DFT results

1. tetragonal Fe4CoGe [P4/mmm], double counting: fixed, bands: r2scan, kelvin: 600: r²SCAN+DMFT at 600 K with a fixed double counting relative change in ρ at one-tenth of the assumed scattering rate 7 %, DMFT power factor in the paramagnetic state at 600 K 0.2 μW/(cm K²), paramagnetic DMFT electronic thermal conductivity at 600 K 12.7 W/mK
2. Mn4GaS5 [I4/m], double counting: fixed, bands: r2scan, kelvin: 600: r²SCAN+DMFT at 600 K with a fixed double counting relative change in ρ at one-tenth of the assumed scattering rate 30 %, DMFT power factor in the paramagnetic state at 600 K 0.0 μW/(cm K²), paramagnetic DMFT electronic thermal conductivity at 600 K 3.5 W/mK